Calculated properties

## CLaO in C2/m
PBEsol results
unit cell volume: 201.2 Å³
number of formula units Z: 4

## Cu2Sn2Sr in I4/mmm
r2SCAN results
cell volume V (Z = 2): 224.6 Å³
volume per atom: 22.46 Å³

## PtCd5 in P-62m
r2SCAN results
cell volume (Z = 1): 115.7 Å³

## AuBFe in Cmcm
r2SCAN results
conventional cell volume (12 atoms): 136.8 Å³

## C2Ge2Si3Ta in P-4m2
PBEsol results
volume of the conventional unit cell (Z = 1): 115.5 Å³

## AlGa14NiO24 in P1
HSEsol results
unit cell volume (40 atoms): 404.8 Å³
volume per atom: 10.12 Å³

## SiSn in I-4
MS2 results
volume of the unit cell: 532.0 Å³
number of atoms in the cell: 20

## S8SnTa2Ti in P-1
rev-vdW-DF2 results
unit-cell volume: 250.6 Å³
number of formula units Z: 1

## Ge3O8Pb in Cmmm
optB88-vdW results
unit cell volume: 254.6 Å³
number of formula units Z: 2
volume per atom: 10.61 Å³

## O3PbSn in R3m
MACE-MPA-0 (machine-learned potential) results
unit cell volume (hexagonal axes, Z = 3): 215.9 Å³

## Al5InAs6 in P-31m
HSE06 results
unit cell volume: 226.9 Å³
number of formula units Z: 1

## CoNi7O48Ta16 in C2/m
r2SCAN+U results
conventional cell volume (Z = 2): 1634 Å³

## FeGe3La in I4mm
LDA results
unit cell volume (10 atoms): 178.2 Å³
volume per atom: 17.82 Å³

## SrCaGaGe in Amm2
r2SCAN results
conventional cell volume (8 atoms): 221.7 Å³
volume per atom: 27.71 Å³

## 1T-HfTe2 in P-3m1
LDA results
unit-cell volume: 82.25 Å³
number of atoms in the cell: 3
volume per atom: 27.42 Å³

## B2N4Nd3 in Immm
r2SCAN results
unit cell volume (Z = 2): 241.6 Å³

## Mo3N2Ta2 in I4/mmm
r2SCAN results
unit cell volume: 179.9 Å³
number of atoms in the cell: 14

## C3Mo2Ti2 in C2/m
r2SCAN results
volume of the unit cell: 158.4 Å³
number of atoms in the cell: 14

## ZnInGa in P4/nmm
vdW-DF3-opt2 results
cell volume V: 120.8 Å³
number of atoms in the cell: 6

## H10Li5Pt2 in P4/m
r2SCAN results
unit cell volume: 163.0 Å³
number of atoms in the cell: 17

## Bi3Cd4Cs in P4/mmm
r2SCAN results
cell volume V (8 atoms): 274.4 Å³

## Br4Fr2IP in I4mm
r2SCAN+D3(BJ)-ATM results
volume of the unit cell (16 atoms): 664.3 Å³
volume per atom: 41.52 Å³

## Co2Er5Te2 in Cmcm
r2SCAN+rVV10 results
cell volume: 850.7 Å³
number of atoms in the cell: 36
volume per atom: 23.63 Å³

## Al2GaLaZn in Imm2
MACE-MPA-0 (machine-learned potential) results
volume of the conventional unit cell: 203.9 Å³
number of atoms in the cell: 10
volume per atom: 20.39 Å³

## Br3K in R-3m
PBEsol results
cell volume V (hexagonal axes): 554.9 Å³
number of atoms in the cell: 12

## S8Sn3Zr in P-3m1
LDA results
volume of the conventional unit cell: 256.6 Å³
number of formula units Z: 1

## AgCl6Re in R-3
r2SCAN results
unit-cell volume (hexagonal axes): 565.2 Å³
number of formula units Z: 3
volume per atom: 23.55 Å³

## BO4Sb in I41/amd
PBEsol results
conventional cell volume (Z = 4): 218.4 Å³
volume per atom: 9.101 Å³

## FeNNa in P63mc
PBE results
conventional cell volume: 77.38 Å³
number of atoms in the cell: 6

## MoS4W in P-6m2
LDA results
conventional cell volume: 102.1 Å³
number of formula units Z: 1

## Ge2IrMg2 in P4/mbm
r2SCAN results
unit cell volume (Z = 2): 170.5 Å³

## Ca2O8Ta3 in C2/m
MACE-MPA-0 (machine-learned potential) results
unit cell volume (26 atoms): 347.7 Å³